## SrCoRhSi2 [I-4m2]
r2SCAN results
theoretical density: 5.87 g/cm3
cohesive energy: 4.96 eV per atom
electronic DOS g(EF): 0.30 per eV per atom

## U7N6Te4 [I4/mmm]
PBE results
theoretical density: 11.02 g/cm3
decomposition energy ΔEd (compound minus competing phases): 19 meV atom⁻¹
cohesive energy: 6.22 eV per atom
electronic DOS g(EF): 1.44 per eV per atom